Q: What does r2SCAN+rVV10 with HSE06 band edges give for Se substituting for Cl in monoclinic C₁₄H₁₄Cl₂N₄Zn (No. 4) (site 2a at 0.39 0.02 0.13, in equilibrium with the phases into which the crystal would decompose)?
A: The formation energy with Fermi level at valence band top (charge +1) is 0.72 eV, the formation energy with Fermi level at valence band top (charge 0) is 1.48 eV and the formation energy with Fermi level at valence band top (charge -1) is 4.29 eV.

Q: What does r2SCAN+rVV10 with HSE06 band edges give for a vacant Te site in cubic MgCd₇Te₈ (No. 216) (site 16e at 0.62 0.62 0.62, in the growth that favours it most) (remark: further charges may be stable)?
A: The formation energy with Fermi level at valence band top (charge +2) is 0.10 eV, the formation energy with Fermi level at valence band top (charge +1) is 1.41 eV and the formation energy with Fermi level at valence band top (charge 0) is 1.76 eV.